First-principles data

Calculations on Y4GeSbTe2 [P2/m] with r²SCAN+rVV10 yield an Y 4d orbital occupancy per atom of 2.0, a Ge 4s orbital occupancy per atom of 1.4, a DOS-weighted average of E − E_F over occupied Ge 4s states of -8.39 eV, a Ge 4p orbital occupancy per atom of 3.3, a DOS-weighted average of E − E_F over occupied Ge 4p states of -1.95 eV and a Sb 5s orbital occupancy per atom of 1.5.
With r²SCAN+rVV10, we obtain for LiI [P63/mmc] an I 5p orbital occupancy per atom of 5.7 and a band center ε_5p − E_VBM of occupied I states of -1.42 eV.
With DFT-r2SCAN, we obtain for CrNi2Se4 [Imma, #74] a Ni 3d orbital occupancy per atom of 8.6, a DOS-weighted average of E − E_F over occupied Ni 3d states of -2.30 eV, a Cr 3d orbital occupancy per atom of 4.8, a DOS-weighted average of E − E_F over occupied Cr 3d states of -2.32 eV, a Se 4p orbital occupancy per atom of 4.6 and a DOS-weighted average of E − E_F over occupied Se 4p states of -3.56 eV.
With r²SCAN+rVV10, we obtain for In2ZnTe3S [P1, #1] a Zn 3d orbital occupancy per atom of 10, a band center ε_3d − E_VBM of occupied Zn states of -6.80 eV, an In 5s orbital occupancy per atom of 1.1, a band center ε_5s − E_VBM of occupied In states of -6.07 eV, an In 5p orbital occupancy per atom of 1.7 and a Te 5s orbital occupancy per atom of 1.8.
Calculations on Cr2GeS4 [Fd-3m, #227] with DFT-r2SCAN yield a Cr 3d orbital occupancy per atom of 4.7, a DOS-weighted average of E − E_F over occupied Cr 3d states of -3.23 eV, a Ge 4s orbital occupancy per atom of 1.8, a DOS-weighted average of E − E_F over occupied Ge 4s states of -8.05 eV, a Ge 4p orbital occupancy per atom of 1.9 and a S 3p orbital occupancy per atom of 4.6.
Calculations on Co2Si3 [P-3m1] with DFT-r2SCAN yield a Co 3d orbital occupancy per atom of 8.1, a DOS-weighted average of E − E_F over occupied Co 3d states of -3.01 eV, a Si 3p orbital occupancy per atom of 2.8 and a DOS-weighted average of E − E_F over occupied Si 3p states of -5.86 eV.
With DFT-r2SCAN, we obtain for AgNi4La2Ge3 [P-4m2, #115] a La 5d orbital occupancy per atom of 2.3, a DOS-weighted average of E − E_F over occupied La 5d states of -2.69 eV, a La 4f orbital occupancy per atom of 0.2, a DOS-weighted average of E − E_F over occupied La 4f states of -1.82 eV, a Ni 3d orbital occupancy per atom of 8.9 and a DOS-weighted average of E − E_F over occupied Ni 3d states of -1.77 eV.
With DFT-r2SCAN, we obtain for SnZnBa [P6_3/mmc, #194] a Ba 5p orbital occupancy per atom of 6.0, a DOS-weighted average of E − E_F over occupied Ba 5p states of -13.99 eV, a Zn 3d orbital occupancy per atom of 10, a DOS-weighted average of E − E_F over occupied Zn 3d states of -7.45 eV, a Sn 5s orbital occupancy per atom of 1.7 and a DOS-weighted average of E − E_F over occupied Sn 5s states of -7.17 eV.
With DFT-r2SCAN, we obtain for AlFe4Sc [F-43m, #216] a Sc 3d orbital occupancy per atom of 2.0, a DOS-weighted average of E − E_F over occupied Sc 3d states of -2.00 eV, a Fe 3d orbital occupancy per atom of 6.8, a DOS-weighted average of E − E_F over occupied Fe 3d states of -2.31 eV, an Al 3p orbital occupancy per atom of 2.6 and a DOS-weighted average of E − E_F over occupied Al 3p states of -3.29 eV.
With DFT-r2SCAN, we obtain for La3Pd4Si2 [C2/m] a La 5d orbital occupancy per atom of 2.0, a DOS-weighted average of E − E_F over occupied La 5d states of -2.34 eV, a La 4f orbital occupancy per atom of 0.2, a DOS-weighted average of E − E_F over occupied La 4f states of -1.87 eV, a Pd 4d orbital occupancy per atom of 9.3 and a DOS-weighted average of E − E_F over occupied Pd 4d states of -3.31 eV.
Calculations on GaRu3Mn2 [Cmmm, #65] with DFT-r2SCAN yield a Mn 3d orbital occupancy per atom of 5.5, a DOS-weighted average of E − E_F over occupied Mn 3d states of -2.80 eV, a Ru 4d orbital occupancy per atom of 7.4, a DOS-weighted average of E − E_F over occupied Ru 4d states of -2.49 eV, a Ga 4s orbital occupancy per atom of 1.1 and a DOS-weighted average of E − E_F over occupied Ga 4s states of -7.34 eV.
Calculations on GaFeY4 [P-1, #2] with DFT-r2SCAN yield an Y 4d orbital occupancy per atom of 2.0, a DOS-weighted average of E − E_F over occupied Y 4d states of -1.40 eV, a Fe 3d orbital occupancy per atom of 6.8, a DOS-weighted average of E − E_F over occupied Fe 3d states of -2.35 eV, a Ga 4s orbital occupancy per atom of 1.3 and a DOS-weighted average of E − E_F over occupied Ga 4s states of -6.15 eV.